Computed values

* BaY2Si2O7F2 in P-1: r2SCAN mean on-site force constant Φ_ii of Ba 108 N/m, mean on-site force constant Φ_ii of Y 239 N/m, mean on-site force constant Φ_ii of Si 738 N/m, mean on-site force constant Φ_ii of O 293 N/m, mean on-site force constant Φ_ii of F 90 N/m
* Cs3B6H12S4Br in P63mc: r2SCAN mean on-site force constant Φ_ii of Cs 22 N/m, mean on-site force constant Φ_ii of B 415 N/m, mean on-site force constant Φ_ii of H 147 N/m, mean on-site force constant Φ_ii of S 282 N/m, mean on-site force constant Φ_ii of Br 25 N/m
* NaLaSe2 in R-3m: r2SCAN+rVV10 mean on-site force constant Φ_ii of Na 26 N/m, mean on-site force constant Φ_ii of La 120 N/m, mean on-site force constant Φ_ii of Se 76 N/m
* WMo3Te2Se6 in P-6m2: r2SCAN+rVV10 mean on-site force constant Φ_ii of W 348 N/m, mean on-site force constant Φ_ii of Mo 320 N/m, mean on-site force constant Φ_ii of Te 182 N/m, mean on-site force constant Φ_ii of Se 186 N/m
* Sn2TeSe3 in Pm: r2SCAN+rVV10 mean on-site force constant Φ_ii of Sn 130 N/m, mean on-site force constant Φ_ii of Te 95 N/m, mean on-site force constant Φ_ii of Se 93 N/m
* NbSn2 in Fddd: r2SCAN mean on-site force constant Φ_ii of Nb 193 N/m, mean on-site force constant Φ_ii of Sn 91 N/m
* TlPt2Se3 in P-3m1: r2SCAN mean on-site force constant Φ_ii of Tl 36 N/m, mean on-site force constant Φ_ii of Pt 223 N/m, mean on-site force constant Φ_ii of Se 156 N/m
* CeVO3 in P21/c: r2SCAN+U mean on-site force constant Φ_ii of Ce 175 N/m, mean on-site force constant Φ_ii of V 319 N/m, mean on-site force constant Φ_ii of O 171 N/m
* SrCuSF in P4/nmm: r2SCAN mean on-site force constant Φ_ii of Sr 113 N/m, mean on-site force constant Φ_ii of Cu 34 N/m, mean on-site force constant Φ_ii of S 98 N/m, mean on-site force constant Φ_ii of F 87 N/m
* LiAlP2S6 in C2/c: r2SCAN+rVV10 mean on-site force constant Φ_ii of Li 28 N/m, mean on-site force constant Φ_ii of Al 133 N/m, mean on-site force constant Φ_ii of P 394 N/m, mean on-site force constant Φ_ii of S 162 N/m
* BaVO3Cl in Pnma: r2SCAN mean on-site force constant Φ_ii of Ba 78 N/m, mean on-site force constant Φ_ii of V 638 N/m, mean on-site force constant Φ_ii of O 241 N/m, mean on-site force constant Φ_ii of Cl 58 N/m
* SmSI in R-3m: r2SCAN+rVV10 mean on-site force constant Φ_ii of Sm 130 N/m, mean on-site force constant Φ_ii of S 124 N/m, mean on-site force constant Φ_ii of I 46 N/m
* Ti(TeO3)2 in P21/c: r2SCAN mean on-site force constant Φ_ii of Ti 307 N/m, mean on-site force constant Φ_ii of Te 483 N/m, mean on-site force constant Φ_ii of O 220 N/m
* SrMg2N2 in P-3m1: r2SCAN mean on-site force constant Φ_ii of Sr 115 N/m, mean on-site force constant Φ_ii of Mg 167 N/m, mean on-site force constant Φ_ii of N 147 N/m
* La3Y13O24 in C2: r2SCAN mean on-site force constant Φ_ii of La 238 N/m, mean on-site force constant Φ_ii of Y 236 N/m, mean on-site force constant Φ_ii of O 152 N/m
* Gd(SO4)(OH) in P21/c: r2SCAN mean on-site force constant Φ_ii of Gd 198 N/m, mean on-site force constant Φ_ii of H 277 N/m, mean on-site force constant Φ_ii of S 1257 N/m, mean on-site force constant Φ_ii of O 374 N/m
* WO(P2O7) in C2/m: r2SCAN+rVV10 mean on-site force constant Φ_ii of W 840 N/m, mean on-site force constant Φ_ii of P 996 N/m, mean on-site force constant Φ_ii of O 388 N/m
* HP-KB3O5: r2SCAN mean on-site force constant Φ_ii of K 42 N/m, mean on-site force constant Φ_ii of B 571 N/m, mean on-site force constant Φ_ii of O 438 N/m
* C16H24AgKN4O12 in I4/m: r2SCAN+rVV10 mean on-site force constant Φ_ii of K 16 N/m, mean on-site force constant Φ_ii of Ag 436 N/m, mean on-site force constant Φ_ii of C 830 N/m, mean on-site force constant Φ_ii of O 480 N/m, mean on-site force constant Φ_ii of N 653 N/m, mean on-site force constant Φ_ii of H 240 N/m
* Ca2CuO2F2 in I4/mmm: r2SCAN mean on-site force constant Φ_ii of Ca 126 N/m, mean on-site force constant Φ_ii of Cu 244 N/m, mean on-site force constant Φ_ii of O 152 N/m, mean on-site force constant Φ_ii of F 88 N/m
* Li2WO4 in R-3: r2SCAN mean on-site force constant Φ_ii of Li 71 N/m, mean on-site force constant Φ_ii of W 1087 N/m, mean on-site force constant Φ_ii of O 285 N/m
* B2 CsBr: r2SCAN+rVV10 mean on-site force constant Φ_ii of Cs 27 N/m, mean on-site force constant Φ_ii of Br 28 N/m
* pseudowollastonite-type BaGeO3 in C2/c: r2SCAN mean on-site force constant Φ_ii of Ba 97 N/m, mean on-site force constant Φ_ii of Ge 584 N/m, mean on-site force constant Φ_ii of O 228 N/m
* Ba2AgScO4 in P4/mmm: r2SCAN mean on-site force constant Φ_ii of Ag 168 N/m, mean on-site force constant Φ_ii of Ba 97 N/m, mean on-site force constant Φ_ii of Sc 259 N/m, mean on-site force constant Φ_ii of O 143 N/m
* ZnMnCr2F8 in C2/m: r2SCAN+U mean on-site force constant Φ_ii of Zn 165 N/m, mean on-site force constant Φ_ii of Mn 157 N/m, mean on-site force constant Φ_ii of Cr 240 N/m, mean on-site force constant Φ_ii of F 106 N/m
* MgAl2Se4 in R-3m: r2SCAN+rVV10 mean on-site force constant Φ_ii of Mg 88 N/m, mean on-site force constant Φ_ii of Al 164 N/m, mean on-site force constant Φ_ii of Se 128 N/m
* Zn(NO3)2 in Pa-3: r2SCAN mean on-site force constant Φ_ii of Zn 111 N/m, mean on-site force constant Φ_ii of N 953 N/m, mean on-site force constant Φ_ii of O 399 N/m
* Ba2GaNbO6 in Fm-3m: r2SCAN mean on-site force constant Φ_ii of Ba 135 N/m, mean on-site force constant Φ_ii of Ga 198 N/m, mean on-site force constant Φ_ii of Nb 449 N/m, mean on-site force constant Φ_ii of O 171 N/m
* tetragonal perovskite KMnF3 in I4/mcm: r2SCAN+U mean on-site force constant Φ_ii of K 34 N/m, mean on-site force constant Φ_ii of Mn 184 N/m, mean on-site force constant Φ_ii of F 78 N/m
* stannite-type Cu2ZnSiS4: r2SCAN mean on-site force constant Φ_ii of Cu 70 N/m, mean on-site force constant Φ_ii of Zn 99 N/m, mean on-site force constant Φ_ii of Si 275 N/m, mean on-site force constant Φ_ii of S 177 N/m
* Na2PdP2O7 in C2/c: r2SCAN mean on-site force constant Φ_ii of Na 57 N/m, mean on-site force constant Φ_ii of Pd 338 N/m, mean on-site force constant Φ_ii of P 999 N/m, mean on-site force constant Φ_ii of O 363 N/m
* KCrV2O7 in P2/c: r2SCAN+U mean on-site force constant Φ_ii of K 30 N/m, mean on-site force constant Φ_ii of Cr 358 N/m, mean on-site force constant Φ_ii of V 626 N/m, mean on-site force constant Φ_ii of O 257 N/m